DFT results

Formula; Space group; Case; Functional; Result
GeSi4C4Sn; R3m, rhombohedral; -; SevenNet-0 (machine-learned potential); lowest optical phonon at the zone centre (negative if imaginary) 70.41 cm⁻¹
AlB2-type NbB2; P6/mmm, hexagonal; +2% biaxial strain in the (11-20) plane, other dimensions held; r²SCAN; "density of states within about 0.2 eV of the Fermi level 0.357 states/eV per atom; mean Fermi velocity 8.029 10⁵ m/s; Drude plasma energy (mean over directions) 8.385 eV; resistivity times mean free path, ρλ (mean over directions) 6.197 10⁻¹⁶ Ω m²; energy relative to the unstrained cell 15.70 meV/atom; mean in-plane stress, positive in tension 13.02 GPa"